Calculated properties

Q: What does r2SCAN meta-GGA give for AgPb2TeO6 (R3)?
A: The average Ag Bader charge is 0.78 e, the average Pb Bader charge is 1.53 e, the average Te Bader charge is 3.30 e and the average O Bader charge is -1.19 e.

Q: What does r2SCAN meta-GGA give for Sc₄HfN₅ (Immm)?
A: The elastic constant C44 is 181 GPa, the elastic constant C55 is 172 GPa and the elastic constant C66 is 182 GPa.